Computed values

Within r²SCAN+rVV10, C3H6NNaO4 [P21/c] is found to have a Bader volume averaged over Na sites of 8.4 Å^3, a Bader volume averaged over C sites of 7.0 Å^3, a Bader volume averaged over O sites of 15.8 Å^3, a Bader volume averaged over N sites of 12.5 Å^3 and a Bader volume averaged over H sites of 3.7 Å^3.

Within r2SCAN, Au2Zn2Sn intermetallic [I4/mmm] is found to have a Bader volume averaged over Au sites of 22.8 Å^3, a Bader volume averaged over Zn sites of 13.4 Å^3 and a Bader volume averaged over Sn sites of 21.3 Å^3.

Within r²SCAN+rVV10, C16H30CrO4P2 [P-1] is found to have a Bader volume averaged over Cr sites of 8.4 Å^3, a Bader volume averaged over H sites of 6.6 Å^3, a Bader volume averaged over C sites of 10.0 Å^3, a Bader volume averaged over P sites of 10.5 Å^3 and a Bader volume averaged over O sites of 19.8 Å^3.

lithium silver manganese oxide (LiAg3Mn2O6) [C2/m] was studied in r²SCAN+U, where its Bader volume averaged over Li sites equals 2.8 Å^3, its Bader volume averaged over Ag sites equals 17.0 Å^3, its Bader volume averaged over Mn sites equals 6.7 Å^3 and its Bader volume averaged over O sites equals 11.5 Å^3.

Within r2SCAN, CaZrAu2Ga2 [P-6m2] is found to have a Bader volume averaged over Ca sites of 14.2 Å^3, a Bader volume averaged over Zr sites of 14.5 Å^3, a Bader volume averaged over Au sites of 27.5 Å^3 and a Bader volume averaged over Ga sites of 18.9 Å^3.

Within r2SCAN, niobium ruthenium germanide (Nb5Ru6Ge) [Immm] is found to have a Bader volume averaged over Nb sites of 13.1 Å^3, a Bader volume averaged over Ru sites of 17.6 Å^3 and a Bader volume averaged over Ge sites of 13.4 Å^3.

Within r²SCAN+rVV10, lithium protactinium chloride (LiPaCl5) [C2/c] is found to have a Bader volume averaged over Li sites of 3.7 Å^3, a Bader volume averaged over Pa sites of 19.8 Å^3 and a Bader volume averaged over Cl sites of 35.6 Å^3.

thallium strontium iron oxide (TlSr2FeO5) [Cmc21] was studied in r²SCAN+U, where its Bader volume averaged over Tl sites equals 15.9 Å^3, its Bader volume averaged over Sr sites equals 15.9 Å^3, its Bader volume averaged over Fe sites equals 9.3 Å^3 and its Bader volume averaged over O sites equals 14.2 Å^3.